Formula, Symmetry, Case, Functional, Remark, Result
Ni4ZnO8, "R-3m, rhombohedral", -, PBEsol+DMFT, not the ground state, largest long-lived d-shell local moment in the paramagnetic state 1.796 Bohr magnetons; largest instantaneous d-shell magnetic moment 1.859 Bohr magnetons
RhIrAl, "Fmmm, orthorhombic", -, PBEsol+DMFT, -, largest long-lived d-shell local moment in the paramagnetic state 0.043 Bohr magnetons; largest instantaneous d-shell magnetic moment 1.149 Bohr magnetons; mass enhancement m*/m 1.040
TiBi2, "I4/mcm, tetragonal", -, PBEsol+DMFT, -, largest long-lived d-shell local moment in the paramagnetic state 0.153 Bohr magnetons; largest instantaneous d-shell magnetic moment 1.677 Bohr magnetons; mass enhancement m*/m 1.164
SrFeCr2O8, "P-3m1, trigonal", +1% uniaxial strain along [11-20], PBEsol+DMFT, -, largest long-lived d-shell local moment in the paramagnetic state 4.577 Bohr magnetons; largest instantaneous d-shell magnetic moment 4.625 Bohr magnetons
ZrNb2C2, "R-3m, rhombohedral", on the lattice of TaNb2C2, PBEsol+DMFT, -, largest long-lived d-shell local moment in the paramagnetic state 0.000 Bohr magnetons; largest instantaneous d-shell magnetic moment 1.662 Bohr magnetons; mass enhancement m*/m 1.051
Co2Pd2Ni3, "Cm, monoclinic", -, PBEsol+DMFT, -, largest long-lived d-shell local moment in the paramagnetic state 1.666 Bohr magnetons; largest instantaneous d-shell magnetic moment 1.898 Bohr magnetons
Ca2RuAlO6, "Fm-3m, cubic", -, PBEsol+DMFT, not the ground state, largest long-lived d-shell local moment in the paramagnetic state 2.238 Bohr magnetons; largest instantaneous d-shell magnetic moment 2.572 Bohr magnetons
LiCu2AgO4, Pmm2, -, PBEsol+DMFT, -, largest long-lived d-shell local moment in the paramagnetic state 0.651 Bohr magnetons; largest instantaneous d-shell magnetic moment 0.911 Bohr magnetons; mass enhancement m*/m 3.320
FePd8, "I4/mmm, tetragonal", "(100) slab, 8.2 Å film", PBEsol+DMFT, -, largest long-lived d-shell local moment in the paramagnetic state 3.130 Bohr magnetons; largest instantaneous d-shell magnetic moment 3.217 Bohr magnetons
delafossite CuFeO2, -, -, PBEsol+DMFT, -, largest long-lived d-shell local moment in the paramagnetic state 4.741 Bohr magnetons; largest instantaneous d-shell magnetic moment 4.765 Bohr magnetons
CsMnF6, "R-3m, rhombohedral", on the lattice of CsReF6, PBEsol+DMFT, -, largest long-lived d-shell local moment in the paramagnetic state 2.826 Bohr magnetons; largest instantaneous d-shell magnetic moment 3.057 Bohr magnetons
CrPt, "P4/mmm, tetragonal", "(101) slab, 6.5 Å film", PBEsol+DMFT, not the ground state, largest long-lived d-shell local moment in the paramagnetic state 3.925 Bohr magnetons; largest instantaneous d-shell magnetic moment 4.083 Bohr magnetons